the scandium cobalt silicide Sc₂Co₂Si (Immm, No. 71) was studied in HSE06, where its calculated bandgap equals 0.00 eV.
Within HSE06, the rubidium gold telluride RbAuTe₂ (P4/mbm, No. 127) is found to have a calculated bandgap of 1.28 eV.